Simulation summary

- Pd₁₄PtBi in #38: r2SCAN meta-GGA total DOS at the Fermi energy calculated with SOC 1.43 per eV per atom
- Ti₆C₃O₂ in #12: BLYP theoretical energy gap 0.00 eV
- V₂O₃F₃ in #1: HSE06 hybrid DFT theoretical energy gap 2.62 eV
- VFePt₂ in #123: GGA-PBEsol (remark: doubtful) theoretical energy gap 0.00 eV
- La₄SnAs₂S in #10: r2SCAN+rVV10 imaginary part of the interband dielectric function at 3 eV 7.8, imaginary part of the interband dielectric function at 5 eV 8.0
- Sn₆SbSe₃S₂ in #12: r2SCAN+rVV10 Sn 5s orbital occupancy per atom 1.8, occupied Sn 5s band center relative to the Fermi level -6.17 eV, Sn 5p orbital occupancy per atom 1.8, Sb 5s orbital occupancy per atom 1.6, occupied Sb 5s band center relative to the Fermi level -9.42 eV, Sb 5p orbital occupancy per atom 3.5
- Sr2ZnSbO6 in P21/c: r2SCAN meta-GGA ωp 1.85 eV, rms Fermi velocity ⟨v_F²⟩^(1/2) 1.77 ×10⁵ m/s, ρ·λ 27.2 ×10⁻¹⁶ Ω m², ωp,min 1.79 eV, maximum plasma frequency 1.92 eV, figure of merit ρλ along the optimal transport axis 26.4 ×10⁻¹⁶ Ω m²
- CuMn₂Te₄ in #227: HSE06 hybrid DFT theoretical energy gap 0.00 eV
- HfW₂(111) (Fd-3m) on InSb(111)A (F-43m): r2SCAN+rVV10 d_min (film–substrate) 2.80 angstrom
- AgGeIO₆ in #163: r2SCAN meta-GGA Vzz at the I nucleus 3.70 ×10²¹ V/m², EFG asymmetry (I) 0.00, magnitude of e²qQ/h at the I site 61.5 MHz, highest ν_NQR(I) 18.5 MHz, Vzz at the O nucleus 13.4 ×10²¹ V/m², EFG asymmetry (O) 0.78
- In3Al4N7 in Imm2: r2SCAN meta-GGA unit cell dimension a 3.257 angstrom, b-axis lattice constant 23.46 angstrom, length of lattice vector c 4.546 angstrom
- RbNa₃Ca₄Br₁₂ in #204: r2SCAN meta-GGA r2SCAN band gap without spin-orbit coupling 5.21 eV